Simulation summary

[r2SCAN meta-GGA] Zr2Ta2Ru [#139]: bare plasma frequency ω_pl = 4.83 eV, v_F,rms = 4.11 ×10⁵ m/s, ρλ = 9.27 ×10⁻¹⁶ Ω m², ω_p,min = 2.71 eV, plasma frequency along the direction where it is highest = 5.59 eV, product of bulk resistivity and mean free path (ρ_0λ) along the optimal axis = 6.99 ×10⁻¹⁶ Ω m²
[HSE06 hybrid DFT] Zn4P6ON12 [I-43m], N on Zn's site: (2−/1−) level relative to the valence band maximum = 3.62 eV, (2−/1−) level's depth below the conduction band minimum = 1.02 eV, (3−/2−) level relative to the valence band maximum = 4.53 eV, (3−/2−) level's depth below the conduction band minimum = 0.11 eV
[r2SCAN meta-GGA] YZrCo6B4 [#191]: heat of formation = -0.43 eV atom⁻¹
[r2SCAN meta-GGA] Cu2ZnSiTe2S2 [#5], T = 300 K: ω at 50% κ_ph accumulation (100 nm grains) = 45 cm-1, ω at 90% κ_ph accumulation (100 nm grains) = 83 cm-1
[r2SCAN+rVV10] NaHgScCl6 [#163]: calculated direct gap E_g^dir = 3.27 eV, calculated fundamental gap including spin–orbit effects = 3.23 eV
[r2SCAN meta-GGA] TiTa3Nb4 [#123]: R at λ = 450 nm = 49 %, R at λ = 550 nm = 45 %, R at λ = 633 nm = 53 %, R at λ = 650 nm = 56 %
[DFT (PBEsol)] CoZn [Pnma]: maximum on-site magnetic moment = 1.31 μ_B, magnetic polarization J = 0.63 T, absolute DOS spin polarization at E_F = 66 %, FM stabilisation energy against the most favourable competing order = 41 meV per magnetic atom
[r2SCAN meta-GGA] TiHf2VO8 [#21]: ρ = 6.437 g/cm^3, average distance from each atom to its closest neighbor = 1.961 angstrom, lattice constant a = 5.500 angstrom, b = 10.04 angstrom, cell parameter along the c axis = 5.456 angstrom, mean bond length between the V site and its 6 nearest neighbours = 1.951 angstrom
[r2SCAN meta-GGA] Hf2Au [I4/mmm]: superconducting Tc (mu* = 0.10) = 0.00 K, superconducting Tc (mu* = 0.16) = 0.00 K
[r2SCAN meta-GGA] Ca5Rh2Zn5 [#12]: stiffness matrix element C44 = 22.9 GPa, stiffness matrix element C55 = 17.4 GPa, stiffness matrix element C66 = 26.2 GPa, stiffness matrix element C15 = -4.5 GPa, stiffness matrix element C25 = 5.9 GPa, stiffness matrix element C35 = -6.1 GPa
[HSE06+BSE] YCO3F [#189]: binding energy of the lowest Q = 0 exciton = 2.373 eV, refractive index at 589 nm including excitonic effects = 1.848
[HSE06 hybrid DFT] Ti2SnO6 [P-31m], interstitial Sn (remark: further charges may be stable): (3+/4+) level relative to the valence band maximum = 3.35 eV, (3+/4+) level's depth below the conduction band minimum = 0.12 eV, (2+/3+) level relative to the valence band maximum = 3.40 eV, (2+/3+) level's depth below the conduction band minimum = 0.07 eV, (1+/2+) level relative to the valence band maximum = 3.44 eV, (1+/2+) level's depth below the conduction band minimum = 0.03 eV